DFT results

Q: What does sX-LDA give for CsInBiH (#156) ((0001) plane strained biaxially by +2%, remaining dimensions unchanged) (remark: doubtful: the gap is so narrow that the bands may be crossed or inverted)?
A: The theoretical band gap is 0.02 eV.

Q: What does HSE06 give for Zn5S4Se (#82)?
A: The theoretical band gap is 3.16 eV.